First-principles data

gold(I) chloride (AuCl) (Ibam) by HSE06 hybrid DFT => computed lowest direct bandgap 3.50 eV
antimony trisulfide (Sb2S3) (C2) by HSE06 hybrid DFT => computed lowest direct bandgap 1.85 eV [lab value: Sb2S3 (Pnma): smallest direct gap 1.72 eV (single crystal, optical absorption)]
Yb2SrO3 (P-3m1) by r²SCANh => computed lowest direct bandgap 0.17 eV, density 8.95 g/cc, energy above the convex hull of competing phases 20 meV/atom
TaO2I (Cmcm) by HSE06 hybrid DFT => computed lowest direct bandgap 1.85 eV